First-principles data

cubic intermetallic TiFeRuIr in F-43m
functional: DFT-r2SCAN
atomic volume: 14.0 Å³ per atom

Cu4VO4 in P21/m
functional: DFT-HSE06
atomic volume: 11.2 Å³ per atom

tetragonal cadmium selenide CdSe in P4_2/mnm
functional: r²SCAN+rVV10 shifted to the HSE06 gap
n∞: 2.42
high-frequency dielectric constant: 5.84
index of refraction at 589 nm: 2.65
Δn(λ → ∞): 0.043
optical anisotropy Δn (589 nm): 0.069
absorption threshold for vertical transitions at α = 1 μm⁻¹: 1.71 eV
experimental value: CdSe (P63mc): refractive index 2.64, size of the birefringence 0.0195 (single crystal, at 2600 nm); CdSe (wurtzite, P63mc): electronic permittivity 5.8

rhombohedral indium tin oxide In15SnO24 in R-3
functional: DFT-r2SCAN
distance between the nearest tin and oxygen atoms: 2.10 Å
distance between the nearest indium and oxygen atoms: 2.13 Å

trirutile-type MgTa2O6, O self-interstitial (O_i)
functional: r²SCAN with HSE06 band edges
remark: further charges may be stable
E_ZPL (hole capture, initial charge -1): 2.55 eV
classical activation barrier to radiationless hole capture at a centre of charge -1: 0.02 eV

triclinic calcium manganese iridium oxide Ca3Mn2Ir2O12 in P1, neutral O vacancy defect (VO), O-rich limit
functional: DFT-r2SCAN
energy of formation: 2.48 eV

anorpiment (As2S3), F on the S site (FS), site multiplicity 2, Wyckoff letter i, coordinates 0.31, 0.78, 0.62
functional: r²SCAN+rVV10 with HSE06 band edges
zero-phonon line energy E_ZPL for capture of an electron by the defect with charge 0: 1.41 eV
structural relaxation energy after a defect of charge 0 captures an electron: 1.08 eV

CuPd(110) on Li-ended LiAlO2(101) (γ-LiAlO2 structure)
functional: r²SCAN+rVV10 with HSE06 band edges
Ec − EF at the interface: 3.07 eV

monoclinic intermetallic Mg2Ir2Zn3 in C2/m
functional: DFT-r2SCAN
reflectivity for light of wavelength 450 nm: 47 %
reflectivity for light of wavelength 550 nm: 54 %
reflectivity for light of wavelength 633 nm: 52 %
reflectivity for light of wavelength 650 nm: 51 %

α-Al2O3 in R-3c, Cl on O's site next to Y on Al's site
functional: DFT-HSE06
remark: the host may rearrange around Cl_O–Y_Al(-1)
magnetic moment (q = -1): 0 μ_B

orthorhombic strontium zinc sulfide Sr2ZnS3 in Pnma, P on the S site (PS)
functional: the study of a defect (r²SCAN, against HSE06's band edges)
energy of formation of the defect with the Fermi energy at the gap centre, in the growth limit that favours it: 0.95 eV

tetragonal indium lead antimonide InPb2Sb in I-42d
functional: r²SCAN+rVV10
ΔHf: 0.13 eV/atom